DFT results

PET-OMAD-S (machine-learned potential) gives ZrPd$_2$Si$_2$ [I4/mmm] (remark: without LO-TO splitting) a highest phonon wavenumber at q = 0 (without LO–TO splitting) of 548 cm^-1.